Simulation summary

When trigonal CrV2MoN4 (space group P3m1, No. 156) (P3m1 configuration, 9% heteroatomic pairs) is calculated with v2-sregTM, the D(E) averaged from about 0.4 eV below to about 0.4 eV above EF is 0.481 states/eV per atom.
When rhombohedral Hf2Ti3Rh (space group R-3m, No. 166) is calculated with LDA, the D(E) averaged from about 0.4 eV below to about 0.4 eV above EF is 1.212 states/eV per atom.
We ran PBEsol on trigonal SnGeSi4 (space group P3m1, No. 156) (+1.6% uniaxial strain parallel to [0001]) and found that its D(E) averaged from about 0.4 eV below to about 0.4 eV above EF is 0.121 states/eV per atom, its strain-induced change in total energy is 2.622 meV atom⁻¹ and its uniaxial stress (tension positive) is 2.269 GPa.
When monoclinic AsP (space group P21/m, No. 11) is calculated with HSE06+D3(BJ), the D(E) averaged from about 0.4 eV below to about 0.4 eV above EF is 0.102 states/eV per atom.